First-principles data

orthorhombic SnTiO4 in No. 65
functional: derived from HSE06, and from the study of doping limits (r2SCAN, against HSE06's band edges)
separation of the n-type and p-type Fermi-level pinning energies: 2.62 eV